formula	space group	theory	result
ZnGaAlO4	Imma	SevenNet-l3i5 (machine-learned potential)	cell volume 287.6 Å³; number of formula units Z 4
Ti2I5Br	Cm	rVV10	volume of the conventional unit cell 546.1 Å³; number of formula units Z 2